Formula	Symmetry	System	Functional	Result
Au4LaSb	F-43m, no. 216	Sb-121 Mossbauer data	DFT (r2SCAN)	Sb Mössbauer isomer shift with respect to InSb -3.21 mm/s; antimony nuclear quadrupole coupling e²Qq 0.00 mm/s
AuSbSr	P6_3/mmc, no. 194	Sb-121 Mossbauer data	r²SCAN+rVV10	Sb Mössbauer isomer shift with respect to InSb 1.40 mm/s; antimony nuclear quadrupole coupling e²Qq 9.74 mm/s; V_zz at the Sb nucleus -22.2 ×10²¹ V/m²; Sb quadrupolar asymmetry parameter η_Q 0.00
CsCuRb4Sb2	R-3m, no. 166	Sb-121 Mossbauer data	r²SCAN+rVV10	Sb Mössbauer isomer shift with respect to InSb 1.17 mm/s; antimony nuclear quadrupole coupling e²Qq -0.26 mm/s; V_zz at the Sb nucleus 0.58 ×10²¹ V/m²; Sb quadrupolar asymmetry parameter η_Q 0.00
BiO6SbW	C2, no. 5	Sb-121 Mossbauer data	DFT (r2SCAN)	Sb Mössbauer isomer shift with respect to InSb -5.33 mm/s; antimony nuclear quadrupole coupling e²Qq 16.91 mm/s; V_zz at the Sb nucleus -38.6 ×10²¹ V/m²; Sb quadrupolar asymmetry parameter η_Q 0.35